First-principles data

Ag3O (space group P-31m) / r2SCAN+rVV10 / density: 9.42 g/cm³ / energy above competing phases: -44 meV/atom / cohesive energy: 3.23 eV/atom / states at Fermi level: 0.14 per eV per atom